LiLu(NO3)4 in P1
functional: DFT-HSE06
heat of formation: -0.93 eV per atom

MgCdS2 in P4/mmm
functional: SevenNet-0 (machine-learned potential)
heat of formation: -0.94 eV per atom

Y6InAgZn4 in I4/mmm
functional: DFT-HSE06
heat of formation: -0.44 eV per atom

LaYTa2O8 in P2, 1 + 1 superlattice
functional: SevenNet-0 (machine-learned potential)
heat of formation: -3.29 eV per atom

pyrite-type MgSe2 in Pa-3
functional: DFT-HSE06
remark: doubtful: it includes the strain energy of another functional's geometry
heat of formation: -0.96 eV per atom

Mg4Zn2Ga5 in P2/m
functional: DFT-r2SCAN
heat of formation: -0.10 eV per atom

Au3Sb2Te2 in P-1
functional: r²SCAN+rVV10
heat of formation: 0.00 eV per atom

calcite-type strontium carbonate
functional: SCAN+rVV10
heat of formation: -2.50 eV per atom
expt.: SrCO3 (strontianite, Pnma): formation enthalpy -1218 kJ/mol (298 K)

TiTaNb2Mo4 in R-3m
functional: rVV10
remark: doubtful: it includes the strain energy of another functional's geometry
heat of formation: -0.10 eV per atom

Sn3GeTe4 in P2/c
functional: DFT-PBEsol
heat of formation: -0.23 eV per atom

Mg2GeSiN4 in Pmn21
functional: r²SCAN+rVV10
heat of formation: -1.05 eV per atom

Mo2Ni5Pt2 in C2/m
functional: DFT-r2SCAN
heat of formation: -0.08 eV per atom

Y2Fe2Ga2C in C2/m
functional: DFT-r2SCAN
heat of formation: -0.46 eV per atom

Th3Mo2Os5 in R-3m
functional: DFT-r2SCAN
heat of formation: -0.01 eV per atom

AgCu5P in P4/mmm
functional: DFT-PBEsol
heat of formation: 0.02 eV per atom

Al2CO (aluminum monoxycarbide) in P-4m2
functional: mBEEF
heat of formation: -1.47 eV per atom

CdHg3S2TeSe in Amm2
functional: r²SCAN+D3(BJ)
remark: doubtful: it includes the strain energy of another functional's geometry
heat of formation: -0.31 eV per atom

Mg2B in R-3m
functional: DFT-HSE06
remark: doubtful: it includes the strain energy of another functional's geometry
heat of formation: -0.05 eV per atom

PtIn2GeS5 in P-1
functional: r²SCAN+rVV10
heat of formation: -0.65 eV per atom

BaCaSn2O6 in P4/mmm
functional: DFT (LDA)
remark: doubtful: it includes the strain energy of another functional's geometry
heat of formation: -2.55 eV per atom

MgCdZn2S4 in I-4
functional: DFT-r2SCAN
heat of formation: -1.09 eV per atom

BaZn2InSn in I-4m2
functional: DFT-r2SCAN
heat of formation: -0.43 eV per atom

Cs2RbKCd4Sb2As2 in P1
functional: DFT-PBEsol
heat of formation: -0.39 eV per atom

Pr2Be2SiO7 melilite
functional: DFT-r2SCAN
heat of formation: -3.35 eV per atom